Calculated properties

## F6 H1 K1 Rh1 [No. 1]
r²SCAN results
total magnetic moment per atom: 0.11 μB/atom

## Pt3TiTeSe7 [P3m1], at 1 GPa
rev-vdW-DF2 results
mean atomic volume: 21.3 Å^3/atom

## KCd2Zn2As2P [R-3m]
r²SCAN results
main component V_zz of the EFG tensor at Zn: 12.2 ×10²¹ V/m²
EFG asymmetry (Zn): 0.00
Zn quadrupolar coupling constant C_Q (absolute value): 36.1 MHz
maximum zinc nuclear quadrupole resonance (NQR) frequency: 10.8 MHz
main component V_zz of the EFG tensor at As: 2.00 ×10²¹ V/m²
EFG asymmetry (As): 0.00

## Pd3 Ru1 Si4 Y2 [No. 115]
r²SCAN results
C11: 241 GPa
C12: 95.5 GPa
C13: 109 GPa
C33: 256 GPa
C44: 82.2 GPa
C66: 86.5 GPa

## Mo3VS8 [Imm2]
MS0 results
average DOS within approximately ±0.4 eV of the Fermi level: 0.258 states/eV per atom

## Ge1 Ni1 O3 [No. 148]
r2SCAN+U results
largest local moment: 1.70 μ_B
saturation magnetic polarisation J_s: 0.00 T
magnetic energy difference ΔE = E_other − E_FM (lowest-energy other order): -3 meV per magnetic atom

## Sr3Pd4Si2 [C2/m]
r²SCAN results
remark: metallic, and in good metals electrons carry most of the heat
Pugh's ductility index (B/G): 3.11
compressional wave velocity: 4.01 km/s
shear sound velocity: 1.90 km/s
Debye velocity: 2.14 km/s
θ_Debye: 226 K
minimum phonon thermal conductivity: 0.55 W/mK

## niobium disulfide (NbS2) [No. 166], at p = 1.5 GPa
r2SCAN+rVV10 results
average DOS within approximately ±0.2 eV of the Fermi level: 0.600 states/eV per atom
average v_F: 4.470 10⁵ m/s

## Al1 Ga2 Ni3 [No. 164]
HSE results
average DOS within approximately ±0.2 eV of the Fermi level: 0.301 states/eV per atom

## Co1 La4 Sn2 [No. 11]
r²SCAN results
Fermi-level DOS including spin-orbit effects: 0.51 per eV per atom

## K2NiF4-type Sr2VO4, XPS V 2p3/2 signal
r2SCAN+U results
binding energy relative to the valence band maximum: 515.97 eV

## Ag1 Pd1 [No. 187]
r²SCAN results
C11: 212 GPa
C12: 113 GPa
C13: 96.6 GPa
C33: 237 GPa
C44: 34.2 GPa

## AgTaTeO6 [P-31c], at 300 K
r²SCAN results
lattice thermal conductivity: 2.2 W/mK
κ_L (isotopically pure): 2.2 W/mK
lattice thermal conductivity including grain-boundary scattering (100 nm grains): 2.0 W/mK
phonon thermal diffusivity D_ph: 0.97 mm²/s
C_V/V: 2.28 MJ/(m³ K)
heat-capacity-weighted anharmonic linewidth (% of frequency): 2.8

## TiTe–4H-SiC(000-1) interface
r2SCAN with HSE06 band edges results
remark: this method failed its lab check
barrier height Φ_Bn: 0.78 eV
barrier height Φ_Bp: 2.35 eV

## zirconium silicon selenide (ZrSiSe) [No. 129]
GGA-PBEsol results
second-order elastic constant C44: 88.20 GPa
highest Gamma-point phonon wavenumber of the calculated cell: 380.1 cm^-1
Poisson's ratio from the Hill-averaged bulk and shear moduli: 0.229
v_L (polycrystal): 5.784 km/s
speed of sound (shear waves, polycrystal): 3.431 km/s
elastic Debye temperature θ_D: 431.2 K

## In2AsP–amorphous Si0.8In0.2O1.9 interface
r²SCAN results
remark: a learned potential made the glass; this method failed its lab check
mass density of the insulator: 2.867 g/cc
insulator ε_∞: 2.352